r2SCAN gives BiCuOSe in P4/nmm a C_V at 50 K of 40.4 J/(mol K), a C_V at 100 K of 66.4 J/(mol K), a C_V at 200 K of 86.0 J/(mol K), a C_V at 298 K of 92.8 J/(mol K), a C_V at 600 K of 98.0 J/(mol K) and a C_V at 1000 K of 99.2 J/(mol K).
PBEsol+DMFT predicts that the (110) surface of Ta3WMo2 in P4/mmm (4.5 Å film) has a Sommerfeld constant of 22.338 mJ/(mol K²).
PBEsol+DMFT predicts that karelianite (V₂O₃) has a Sommerfeld constant of 76.70 mJ/(mol K²).
PBEsol+DMFT gives Zr2Co3Al in P63/mmc a Sommerfeld constant of 13.524 mJ/(mol K²).
PBEsol+DMFT predicts that BeHgCuSe₃ in Imm2 has a Sommerfeld constant of 5.334 mJ/(mol K²).
r2SCAN gives a-Fe₀.₆₄Si₀.₁₉Zr₀.₁₇ (remark: a learned potential made the glass) a phonon contribution to the entropy at 300 K of 3.46 k_B per atom and a zero-point energy of 38.8 meV per atom.
r2SCAN predicts that La₃YO₆ in R3̄ has a vibrational entropy S_vib at T = 50 K of 17 J/(mol K), a vibrational entropy S_vib at T = 100 K of 64 J/(mol K), a vibrational entropy S_vib at T = 200 K of 163 J/(mol K), a vibrational entropy S_vib at T = 298 K of 243 J/(mol K), a vibrational entropy S_vib at T = 600 K of 402 J/(mol K) and a vibrational entropy S_vib at T = 1000 K of 526 J/(mol K).
r2SCAN gives Sc₃Ni₄P₄ in Immm an E above hull of 8 meV per atom, an atomisation energy per atom of 5.19 eV atom⁻¹, an electronic density of states at the Fermi level N(E_F) of 0.29 per eV per atom, a bare electronic specific heat coefficient γ of 7.6 mJ/(mol K²) and a theoretical density of 5.59 g/cm³.